DFT results

compound	system	functional	birefringence at 1064 nm
wurtzite GaN	wavelength: 1064	crystal optics for second-harmonic generation (r2SCAN's bands, shifted to HSE06's gap)	0.027